Calculated properties

Q: What does r2SCAN give for Sr2RhTiO6 (space group Fm-3m, no. 225)?
A: The magnetic moment is 0.1 μB/atom.

Task: estimate the r2SCAN result for Zr2Mn3Ge (space group C2/m, no. 12).
Answer: magnetic moment 0.3 μB/atom